First-principles data

[r2SCAN+rVV10] C₄H₁₄O₈P₂Zn (C2/c): ΔEf = -1.00 eV per atom
[r2SCAN meta-GGA] Y3Ga3Si (Imm2): ΔEf = -0.79 eV per atom